First-principles data

1. InGeGaTe₃ in I4mm, +1% biaxial strain in the (100) plane: r2SCAN frequency of the lowest Γ-point optical mode (negative values denote imaginary frequencies) -76.14 cm-1
2. ordered In₀.₅GaAl₀.₅O₃ in R-3, -0.75% biaxial strain in the (0001) plane: r2SCAN+D3(BJ)-ATM frequency of the lowest Γ-point optical mode (negative values denote imaginary frequencies) 115.9 cm-1, one-third of the trace of the high-frequency dielectric tensor 3.682, directionally averaged long-wavelength refractive index 1.919, birefringence (ne − no) -0.145